First-principles data

According to r2SCAN, Ca5Ga6O14 (Cmc21) has an elastic modulus c$_{44}$ of 47.8 GPa, an elastic modulus c$_{55}$ of 24.4 GPa and an elastic modulus c$_{66}$ of 30.9 GPa. At the r2SCAN level, phenakite-type lithium selenate shows an elastic modulus c$_{15}$ of -0.9 GPa. At the r2SCAN level, Pb$_{2}$TmSbO$_{6}$ (R$\bar{3}$) shows an elastic modulus c$_{11}$ of 205 GPa, an elastic modulus c$_{12}$ of 102 GPa, an elastic modulus c$_{13}$ of 93.8 GPa, an elastic modulus c$_{33}$ of 229 GPa, an elastic modulus c$_{44}$ of 69.7 GPa and an elastic modulus c$_{14}$ of -6.8 GPa. At the r2SCAN+rVV10 level, C18H32O22Y2 (P-1) shows an elastic modulus c$_{11}$ of 38.5 GPa, an elastic modulus c$_{12}$ of 23.1 GPa, an elastic modulus c$_{13}$ of 17.5 GPa, an elastic modulus c$_{22}$ of 46.3 GPa, an elastic modulus c$_{23}$ of 24.1 GPa and an elastic modulus c$_{33}$ of 49.6 GPa. According to r2SCAN, KSbP2S6 (P21) has an elastic modulus c$_{44}$ of 13.4 GPa, an elastic modulus c$_{55}$ of 10.5 GPa, an elastic modulus c$_{66}$ of 10.2 GPa, an elastic modulus c$_{15}$ of 1.6 GPa, an elastic modulus c$_{25}$ of -0.2 GPa and an elastic modulus c$_{35}$ of 4.7 GPa. At the r2SCAN level, Mg$_{2}$ZrAl (P4/mmm) shows an elastic modulus c$_{11}$ of 119 GPa, an elastic modulus c$_{12}$ of 67.6 GPa, an elastic modulus c$_{13}$ of 39.7 GPa, an elastic modulus c$_{33}$ of 134 GPa, an elastic modulus c$_{44}$ of 66.5 GPa and an elastic modulus c$_{66}$ of 78.5 GPa. At the r2SCAN level, Li$_{2}$PdH$_{2}$ (I4/mmm) shows an elastic modulus c$_{11}$ of 81.3 GPa, an elastic modulus c$_{12}$ of 32.6 GPa, an elastic modulus c$_{13}$ of 20.7 GPa, an elastic modulus c$_{33}$ of 122 GPa, an elastic modulus c$_{44}$ of 35.2 GPa and an elastic modulus c$_{66}$ of 27.6 GPa. According to r2SCAN, Y$_{2}$GaSbO$_{7}$ (Imma) has an elastic modulus c$_{44}$ of 88.9 GPa, an elastic modulus c$_{55}$ of 105 GPa and an elastic modulus c$_{66}$ of 116 GPa. At the r2SCAN level, MgCoIn$_{2}$ (Cmcm) shows an elastic modulus c$_{11}$ of 69.0 GPa, an elastic modulus c$_{12}$ of 58.9 GPa, an elastic modulus c$_{13}$ of 52.6 GPa, an elastic modulus c$_{22}$ of 118 GPa, an elastic modulus c$_{23}$ of 49.0 GPa and an elastic modulus c$_{33}$ of 111 GPa. According to r2SCAN+rVV10, CaMgSb$_{2}$ (Pnma) has an elastic modulus c$_{44}$ of 36.0 GPa, an elastic modulus c$_{55}$ of 24.0 GPa and an elastic modulus c$_{66}$ of 24.1 GPa. At the r2SCAN level, La$_{5}$Zn$_{4}$In (P4/mmm) shows an elastic modulus c$_{11}$ of 68.7 GPa, an elastic modulus c$_{12}$ of 39.1 GPa, an elastic modulus c$_{13}$ of 40.1 GPa, an elastic modulus c$_{33}$ of 67.1 GPa, an elastic modulus c$_{44}$ of 34.5 GPa and an elastic modulus c$_{66}$ of 36.6 GPa. At the r2SCAN+rVV10 level, BaHfBi$_{2}$ (R$\bar{3}$m) shows an elastic modulus c$_{11}$ of 83.4 GPa, an elastic modulus c$_{12}$ of 25.1 GPa, an elastic modulus c$_{13}$ of 39.2 GPa, an elastic modulus c$_{33}$ of 84.7 GPa, an elastic modulus c$_{44}$ of 42.7 GPa and an elastic modulus c$_{14}$ of 19.9 GPa. According to r2SCAN+U+rVV10, Cs$_{3}$Cr$_{2}$Cl$_{9}$ (P6$_{3}$/mmc) has an elastic modulus c$_{11}$ of 31.1 GPa, an elastic modulus c$_{12}$ of 11.8 GPa, an elastic modulus c$_{13}$ of 7.4 GPa, an elastic modulus c$_{33}$ of 30.7 GPa and an elastic modulus c$_{44}$ of 8.0 GPa. At the r2SCAN level, SrMoON$_{2}$ (P1) shows an elastic modulus c$_{45}$ of 2.7 GPa, an elastic modulus c$_{46}$ of -1.0 GPa and an elastic modulus c$_{56}$ of -15.8 GPa. At the r2SCAN level, Zr4PN2S (P-6m2) shows an elastic modulus c$_{11}$ of 294 GPa, an elastic modulus c$_{12}$ of 116 GPa, an elastic modulus c$_{13}$ of 129 GPa, an elastic modulus c$_{33}$ of 334 GPa and an elastic modulus c$_{44}$ of 142 GPa. According to r2SCAN, CaRh$_{2}$SiP (I4mm) has an elastic modulus c$_{11}$ of 233 GPa, an elastic modulus c$_{12}$ of 94.3 GPa, an elastic modulus c$_{13}$ of 91.9 GPa, an elastic modulus c$_{33}$ of 206 GPa, an elastic modulus c$_{44}$ of 83.3 GPa and an elastic modulus c$_{66}$ of 115 GPa. According to r2SCAN, BiMg$_{2}$InO$_{6}$ (R3) has an elastic modulus c$_{15}$ of 0.6 GPa. According to r2SCAN, Rb2MgH4 (Pnma) has an elastic modulus c$_{44}$ of 2.7 GPa, an elastic modulus c$_{55}$ of 9.5 GPa and an elastic modulus c$_{66}$ of 9.0 GPa. At the r2SCAN+rVV10 level, SnP$_{15}$ (P$\bar{1}$) shows an elastic modulus c$_{44}$ of 14.4 GPa, an elastic modulus c$_{55}$ of 15.4 GPa, an elastic modulus c$_{66}$ of 16.4 GPa, an elastic modulus c$_{14}$ of -1.9 GPa, an elastic modulus c$_{15}$ of -5.3 GPa and an elastic modulus c$_{16}$ of 1.1 GPa. At the r2SCAN level, Y$_{2}$RuRhAl (Imm2) shows an elastic modulus c$_{44}$ of 18.7 GPa, an elastic modulus c$_{55}$ of 46.1 GPa and an elastic modulus c$_{66}$ of 41.0 GPa. According to r2SCAN+rVV10, C$_{7}$H$_{8}$N$_{2}$O$_{3}$S (P$\bar{1}$) has an elastic modulus c$_{45}$ of -1.7 GPa, an elastic modulus c$_{46}$ of 0.6 GPa and an elastic modulus c$_{56}$ of 2.8 GPa. According to r2SCAN, BaCaF2 (R-3m) has an elastic modulus c$_{11}$ of 66.4 GPa, an elastic modulus c$_{12}$ of 28.4 GPa, an elastic modulus c$_{13}$ of 26.3 GPa, an elastic modulus c$_{33}$ of 69.4 GPa, an elastic modulus c$_{44}$ of 21.1 GPa and an elastic modulus c$_{14}$ of -8.5 GPa. At the r2SCAN level, BaCuIrO5 (P-1) shows an elastic modulus c$_{45}$ of 5.4 GPa, an elastic modulus c$_{46}$ of 2.5 GPa and an elastic modulus c$_{56}$ of 8.1 GPa. According to r2SCAN, CoNiSn$_{6}$ (C2/m) has an elastic modulus c$_{46}$ of 6.4 GPa. According to r2SCAN, Sc$_{6}$Ge$_{2}$PSe$_{3}$ (C2/m) has an elastic modulus c$_{11}$ of 182 GPa, an elastic modulus c$_{12}$ of 35.3 GPa, an elastic modulus c$_{13}$ of 37.6 GPa, an elastic modulus c$_{22}$ of 157 GPa, an elastic modulus c$_{23}$ of 63.6 GPa and an elastic modulus c$_{33}$ of 155 GPa. At the r2SCAN level, Chevrel-phase CuMo$_{3}$S$_{4}$ (P$\bar{1}$) shows an elastic modulus c$_{44}$ of 43.9 GPa, an elastic modulus c$_{55}$ of 27.5 GPa, an elastic modulus c$_{66}$ of 30.8 GPa, an elastic modulus c$_{14}$ of 4.9 GPa, an elastic modulus c$_{15}$ of 7.6 GPa and an elastic modulus c$_{16}$ of 5.6 GPa. At the r2SCAN level, NiCr$_{11}$S$_{16}$ (P$\bar{1}$) shows an elastic modulus c$_{45}$ of -2.6 GPa, an elastic modulus c$_{46}$ of -0.6 GPa and an elastic modulus c$_{56}$ of -1.4 GPa. According to r2SCAN, Pt$_{5}$InTe (P4/mmm) has an elastic modulus c$_{11}$ of 227 GPa, an elastic modulus c$_{12}$ of 165 GPa, an elastic modulus c$_{13}$ of 148 GPa, an elastic modulus c$_{33}$ of 219 GPa, an elastic modulus c$_{44}$ of 33.4 GPa and an elastic modulus c$_{66}$ of 94.8 GPa. At the r2SCAN level, Y2Si3 (Imm2) shows an elastic modulus c$_{44}$ of 26.8 GPa, an elastic modulus c$_{55}$ of 51.1 GPa and an elastic modulus c$_{66}$ of 64.7 GPa. At the r2SCAN+rVV10 level, GePO₃F (P2₁/c) shows an elastic modulus c$_{46}$ of 1.8 GPa. At the r2SCAN+rVV10 level, magnesium selenide (R$\bar{3}$m) (remark: elastically unstable) shows an elastic modulus c$_{11}$ of 70.5 GPa, an elastic modulus c$_{12}$ of 43.2 GPa, an elastic modulus c$_{13}$ of 2.3 GPa, an elastic modulus c$_{33}$ of 17.5 GPa, an elastic modulus c$_{44}$ of -3.3 GPa and an elastic modulus c$_{14}$ of -1.2 GPa. According to r2SCAN, HfRuRhZn (Pmmm) has an elastic modulus c$_{11}$ of 287 GPa, an elastic modulus c$_{12}$ of 157 GPa, an elastic modulus c$_{13}$ of 175 GPa, an elastic modulus c$_{22}$ of 297 GPa, an elastic modulus c$_{23}$ of 137 GPa and an elastic modulus c$_{33}$ of 288 GPa.